First-principles data

compound  method  remark  result
CaZr₀.₅Sn₀.₅O₃/strontium zirconate heterojunction, pseudomorphic on KTaO₃(001)  a dielectric-dependent hybrid with spin–orbit coupling  -  valence band discontinuity ΔE_v (positive if higher in CaZr₀.₅Sn₀.₅O₃) -0.162 eV; calculated bandgap of CaZr₀.₅Sn₀.₅O₃ 6.653 eV; calculated bandgap of SrZrO₃ 5.897 eV
In₀.₁₈₇₅Al₀.₆₈₇₅Ga₀.₁₂₅As₀.₃₁₂₅P₀.₆₈₇₅/aluminum arsenide heterojunction, pseudomorphic on GaAs(001)  HSE06 with spin–orbit coupling  -  valence band discontinuity ΔE_v (positive if higher in In₀.₁₈₇₅Al₀.₆₈₇₅Ga₀.₁₂₅As₀.₃₁₂₅P₀.₆₈₇₅) -0.083 eV; calculated bandgap of In₀.₁₈₇₅Al₀.₆₈₇₅Ga₀.₁₂₅As₀.₃₁₂₅P₀.₆₈₇₅ 1.977 eV; calculated bandgap of AlAs 1.971 eV
β-AlIn0.5Ga0.5O3/β-Al0.75Ga1.25O3 on β-Al0.75Ga1.25O3(010)  a dielectric-dependent hybrid with spin–orbit coupling  this method failed a lab check: barrier for holes  valence band discontinuity ΔE_v (positive if higher in β-AlIn₀.₅Ga₀.₅O₃) -0.111 eV
potassium tantalate/BaTi₀.₇₅Ge₀.₂₅O₃ heterojunction, pseudomorphic on SrTiO₃(001)  a dielectric-dependent hybrid with spin–orbit coupling  -  valence band discontinuity ΔE_v (positive if higher in KTaO₃) -0.572 eV; calculated bandgap of KTaO₃ 3.854 eV; calculated bandgap of BaTi₀.₇₅Ge₀.₂₅O₃ 3.415 eV
Sr0.5Ca0.5Sn0.5Ge0.5O3/LaAlO3 on LaAlO3(001)  a dielectric-dependent hybrid with spin–orbit coupling  -  valence band discontinuity ΔE_v (positive if higher in Sr₀.₅Ca₀.₅Sn₀.₅Ge₀.₅O₃) -0.360 eV; calculated bandgap of Sr₀.₅Ca₀.₅Sn₀.₅Ge₀.₅O₃ 4.580 eV; calculated bandgap of LaAlO₃ 5.680 eV
InAs0.8125P0.1875/MgSe on CdS0.75Te0.25(110)  HSE06 with spin–orbit coupling  -  valence band discontinuity ΔE_v (positive if higher in InAs₀.₈₁₂₅P₀.₁₈₇₅) 1.74 eV; calculated bandgap of InAs₀.₈₁₂₅P₀.₁₈₇₅ 0.496 eV; calculated bandgap of MgSe 3.36 eV
Ba0.5Pb0.5SnO3/K0.5Ag0.5TaO3 on SrSnO3(001)  a dielectric-dependent hybrid with spin–orbit coupling  -  valence band discontinuity ΔE_v (positive if higher in Ba₀.₅Pb₀.₅SnO₃) -0.117 eV; calculated bandgap of Ba₀.₅Pb₀.₅SnO₃ 3.112 eV; calculated bandgap of K₀.₅Ag₀.₅TaO₃ 3.552 eV
KTa0.75Sb0.25O3/YInO3 on YInO3(001)  a dielectric-dependent hybrid with spin–orbit coupling  -  valence band discontinuity ΔE_v (positive if higher in KTa₀.₇₅Sb₀.₂₅O₃) -0.391 eV; calculated bandgap of KTa₀.₇₅Sb₀.₂₅O₃ 4.05 eV; calculated bandgap of YInO₃ 4.80 eV
GaAs0.9375P0.0625/Ge on Ge(110)  HSE06 with spin–orbit coupling  -  valence band discontinuity ΔE_v (positive if higher in GaAs₀.₉₃₇₅P₀.₀₆₂₅) -0.603 eV; calculated bandgap of GaAs₀.₉₃₇₅P₀.₀₆₂₅ 1.35 eV; calculated bandgap of Ge 0.716 eV
β-Al0.75Ga1.25O3/β-Al0.25In0.25Ga1.5O3 on β-Ga2O3(−201)  a dielectric-dependent hybrid with spin–orbit coupling  this method failed a lab check: barrier for holes  valence band discontinuity ΔE_v (positive if higher in β-Al₀.₇₅Ga₁.₂₅O₃) -0.223 eV
In₀.₀₆₂₅Al₀.₂₅Ga₀.₆₈₇₅N/gallium nitride heterojunction, pseudomorphic on GaN(0001)  HSE06 with spin–orbit coupling  this method failed a lab check: barrier for holes  valence band discontinuity ΔE_v (positive if higher in In₀.₀₆₂₅Al₀.₂₅Ga₀.₆₈₇₅N) -0.144 eV
germanium/GaAs₀.₆₈₇₅P₀.₃₁₂₅ heterojunction, pseudomorphic on ZnSe(110)  HSE06 with spin–orbit coupling  -  valence band discontinuity ΔE_v (positive if higher in Ge) 0.679 eV; calculated bandgap of Ge 0.713 eV; calculated bandgap of GaAs₀.₆₈₇₅P₀.₃₁₂₅ 1.518 eV